DFT results

When ZrV2Ga4 (No. 139) is calculated with DFT (r2SCAN), the PDOS(EF) of zirconium 4d orbitals per eV per atom of Zr is 0.48, the PDOS(EF) of vanadium 3d orbitals per eV per atom of V is 0.24, the PDOS(EF) of gallium 4s orbitals per eV per atom of Ga is 0.006 and the PDOS(EF) of gallium 4p orbitals per eV per atom of Ga is 0.048. When Sr2MgPtO6 (Fm-3m) is calculated with DFT (r2SCAN), the PDOS(EF) of strontium 4d orbitals per eV per atom of Sr is 0.063, the PDOS(EF) of platinum 5d orbitals per eV per atom of Pt is 1.03 and the PDOS(EF) of oxygen 2p orbitals per eV per atom of O is 0.33. We ran DFT (r2SCAN) on Ba2AgSn7 (No. 115) and found that its PDOS(EF) of barium 5d orbitals per eV per atom of Ba is 0.24, its PDOS(EF) of silver 4d orbitals per eV per atom of Ag is 0.055, its PDOS(EF) of tin 5s orbitals per eV per atom of Sn is 0.077 and its PDOS(EF) of tin 5p orbitals per eV per atom of Sn is 0.34. We ran r2SCAN+U on Ba2NiPdO5 (No. 36) and found that its PDOS(EF) of barium 5d orbitals per eV per atom of Ba is 0.019, its PDOS(EF) of nickel 3d orbitals per eV per atom of Ni is 0.22, its PDOS(EF) of palladium 4d orbitals per eV per atom of Pd is 0.32 and its PDOS(EF) of oxygen 2p orbitals per eV per atom of O is 0.14.